Calculated properties

* FeCoHfSi2 (space group I-4m2), neutral Fe vacancy, 25-atom cell: N12 density of states within about 0.4 eV of the Fermi level 0.582 states/eV per atom